First-principles data

crystal	symmetry	functional	result
Dy4NiAs	P4/mcc	PBE	unit cell volume (12 atoms) 298.1 Å³
2H-gallium arsenide	-	LDA	unit-cell volume (4 atoms) 88.78 Å³
TiWO4	No. 65	r²SCAN+U	unit cell volume (12 atoms) 132.6 Å³; volume per atom 11.05 Å³
Ba3GeO5	P-43m	BLYP	unit-cell volume (9 atoms) 183.5 Å³
Ta4Be2C5	P-3m1	r2SCAN	volume of the unit cell (Z = 2) 219.3 Å³
HfZrTi3MoN6	Cm	PET-OMat-S (machine-learned potential)	conventional cell volume (24 atoms) 253.0 Å³
CaCd2S3	No. 65	PET-MAD-S 1.6 (machine-learned potential)	unit cell volume (12 atoms) 291.4 Å³; volume per atom 24.28 Å³
L12 ZnPt3	-	MACE-MPA-0 (machine-learned potential)	unit cell volume (Z = 1) 60.56 Å³
AcAgBi2	P4/nmm	r²SCAN+rVV10	cell volume V 239.8 Å³; number of atoms in the cell 8
MgZn2O3	No. 44	SevenNet-l3i5 (machine-learned potential)	conventional cell volume 148.2 Å³; number of atoms in the cell 12
Al5P2As3	No. 44	PET-OMAD-S+D3(BJ) (machine-learned potential)	volume of the unit cell 425.7 Å³; number of formula units Z 2; volume per atom 21.28 Å³
TiSiC2	No. 186	PBE	volume of the conventional unit cell (Z = 2) 94.99 Å³
Cu11Mg2BeInSn5Te20	No. 82	r2SCAN	volume of the unit cell (Z = 2) 2326 Å³
ordered W0.25Mo0.75S2	No. 194	HSE06+D3	conventional cell volume 400.1 Å³; number of atoms in the cell 24
Cs6CdPb8	No. 148	r²SCAN+rVV10	cell volume V (hexagonal axes) 2135 Å³; number of atoms in the cell 45
C6H7NO3	No. 11	rVV10	volume of the unit cell 307.7 Å³; number of formula units Z 2
B19 TiPd	-	PBEsol	conventional cell volume (Z = 2) 60.37 Å³
Ga3AlAs4	No. 8	PBE	cell volume 382.1 Å³; number of formula units Z 2; volume per atom 23.88 Å³
B1 cerium monosulfide	-	SevenNet-l3i5 (machine-learned potential)	unit cell volume 183.5 Å³; number of formula units Z 4; volume per atom 22.94 Å³
ScPt5Pb2	No. 139	r2SCAN	unit cell volume 330.4 Å³; number of atoms in the cell 16
V2NbMoC3	No. 160	r²SCAN+D3(BJ)+SOC	cell volume V (hexagonal axes, Z = 3) 224.3 Å³
Rb2NpO4	No. 139	r2SCAN	unit cell volume 260.5 Å³; number of atoms in the cell 14
PbRhPAs	P3m1	r2SCAN	unit-cell volume (4 atoms) 97.05 Å³
rhombohedral BiFeO3	R3c	PET-OMat-S (machine-learned potential)	volume of the conventional unit cell (hexagonal axes) 387.9 Å³; number of formula units Z 6